Q: What does r2SCAN meta-GGA give for orthorhombic Er3GaS6 (Cmc21, no. 36)?
A: The average frequency weighted by the Er partial VDOS is 104 cm^-1, the average frequency weighted by the Ga partial VDOS is 185 cm^-1 and the average frequency weighted by the S partial VDOS is 248 cm^-1.

Q: What does r2SCAN meta-GGA give for trigonal LiPdAlF6 (P-31c, no. 163)?
A: The average frequency weighted by the Li partial VDOS is 382 cm^-1, the average frequency weighted by the Pd partial VDOS is 161 cm^-1, the average frequency weighted by the Al partial VDOS is 457 cm^-1 and the average frequency weighted by the F partial VDOS is 327 cm^-1.

Q: What does r2SCAN+U give for triclinic ZnCo2SbO6 (P1, no. 1)?
A: The average frequency weighted by the Zn partial VDOS is 165 cm^-1, the average frequency weighted by the Co partial VDOS is 243 cm^-1, the average frequency weighted by the Sb partial VDOS is 231 cm^-1 and the average frequency weighted by the O partial VDOS is 446 cm^-1.

Q: What does r2SCAN+rVV10 give for rhombohedral Tl3Sc3PaS8 (R-3m, no. 166)?
A: The average frequency weighted by the Tl partial VDOS is 42 cm^-1, the average frequency weighted by the Sc partial VDOS is 201 cm^-1, the average frequency weighted by the Pa partial VDOS is 102 cm^-1 and the average frequency weighted by the S partial VDOS is 218 cm^-1.

Task: estimate the r2SCAN meta-GGA result for orthorhombic SnO2 (tin(IV) oxide) (Pbcn, no. 60).
Answer: average frequency weighted by the Sn partial VDOS 214 cm^-1 and average frequency weighted by the O partial VDOS 472 cm^-1

Task: estimate the r2SCAN+rVV10 result for hexagonal K6MnS4 (P63mc, no. 186).
Answer: average frequency weighted by the K partial VDOS 118 cm^-1, average frequency weighted by the Mn partial VDOS 166 cm^-1 and average frequency weighted by the S partial VDOS 182 cm^-1

Q: What does r2SCAN meta-GGA give for rhombohedral La2MgSiO6 (R-3, no. 148)?
A: The average frequency weighted by the La partial VDOS is 135 cm^-1, the average frequency weighted by the Mg partial VDOS is 377 cm^-1, the average frequency weighted by the Si partial VDOS is 492 cm^-1 and the average frequency weighted by the O partial VDOS is 442 cm^-1.

Task: estimate the r2SCAN meta-GGA result for Sr2VN3 (C2/c).
Answer: average frequency weighted by the Sr partial VDOS 132 cm^-1, average frequency weighted by the V partial VDOS 397 cm^-1 and average frequency weighted by the N partial VDOS 450 cm^-1

Task: estimate the r2SCAN+rVV10 result for monoclinic Ba2GeSe2S2 (P21/m, no. 11).
Answer: average frequency weighted by the Ba partial VDOS 82 cm^-1, average frequency weighted by the Ge partial VDOS 212 cm^-1, average frequency weighted by the Se partial VDOS 118 cm^-1 and average frequency weighted by the S partial VDOS 233 cm^-1

Q: What does r2SCAN+rVV10 give for orthorhombic Al3Te3I (Pnma, no. 62)?
A: The average frequency weighted by the Al partial VDOS is 274 cm^-1, the average frequency weighted by the Te partial VDOS is 102 cm^-1 and the average frequency weighted by the I partial VDOS is 72 cm^-1.

Q: What does r2SCAN meta-GGA give for Mn2SiS4 olivine?
A: The average frequency weighted by the Mn partial VDOS is 135 cm^-1, the average frequency weighted by the Si partial VDOS is 385 cm^-1 and the average frequency weighted by the S partial VDOS is 250 cm^-1.

Task: estimate the r2SCAN meta-GGA result for pyrite-type plumbic oxide.
Answer: average frequency weighted by the Pb partial VDOS 124 cm^-1 and average frequency weighted by the O partial VDOS 380 cm^-1